compound	space group	theory	volume of the conventional unit cell [Å³]	number of formula units Z
GeSiSn₂	P4̄m2, #115	PBEsol	111.0	1